## CrKSe [P4/nmm, tetragonal], start: HSE06
G0W0@HSE06 results
exchange splitting of the conduction band minimum from G0W0 on top of HSE06: 0.00 eV
valence band edge spin splitting (HSE06+G0W0): 0.00 eV